## CoCrP₂ in Pmc2₁, Co_P⁰ (next to 2 Co, 4 Cr and 2 P), 32-atom cell
DFT-PBEsol results
average outward breathing displacement of the defect's nearest neighbours: 0.002 Å
max. displacement of host atoms: 0.086 Å

## Y₂Mg₂Pd₃ in C2/m
DFT-r2SCAN results
perceptual lightness L*: 78
color coordinate a*: 4
b* coordinate in CIELAB colour space: 8
CIE 1976 a,b chroma: 9